Calculated properties

AlBeAgTe3 (Cc, #9)
functional: r2SCAN+rVV10
magnetic moment: 0.00 μB/formula unit

AlCoRu (Cmcm, #63)
functional: LDA
remark: another spin order may be lower
magnetic moment: 1.70 μB/formula unit

NiCoIr2Zr2Hf2 (P-4m2, #115)
functional: r2SCAN
remark: another spin order may be lower
magnetic moment: 1.94 μB/formula unit

Hf2ZrVO8 (P-42m)
functional: HSE06
remark: another spin order may be lower
magnetic moment: 1.00 μB/formula unit

Sn2Fe3MnF12 (C2, #5)
functional: HSE06
remark: another spin order may be lower
magnetic moment: 17.00 μB/formula unit

Zn4Mn3Fe (P4/mmm, #123)
functional: PBE
remark: another spin order may be lower
magnetic moment: 10.53 μB/formula unit

TiAl3-type Pd3Ta
functional: r2SCAN
magnetic moment: 0.00 μB/formula unit

Sn2InNaSb4 (I-4, #82)
functional: r2SCAN
magnetic moment: 0.00 μB/formula unit

Al3SrGe2 (C2/m, #12)
functional: r2SCAN
magnetic moment: 0.00 μB/formula unit

BiBeP (Pbcm, #57)
functional: r2SCAN+rVV10
magnetic moment: 0.00 μB/formula unit

brannerite-type zinc metavanadate (C2/m, #12)
functional: r2SCAN+U
magnetic moment: 0.00 μB/formula unit

CrV4Ti (P2_1/m, #11)
functional: r2SCAN
magnetic moment: 0.10 μB/formula unit

Y3Si4 (Cmcm, #63)
functional: r2SCAN
magnetic moment: 0.00 μB/formula unit

Cr8NaK2O17 (Cm, #8)
functional: PBE+U
remark: another spin order may be lower
magnetic moment: 17.00 μB/formula unit

Heusler GaTiCo2
functional: r2SCAN
magnetic moment: 0.00 μB/formula unit

CoPt3 (I4/mmm)
functional: WC
magnetic moment: 2.67 μB/formula unit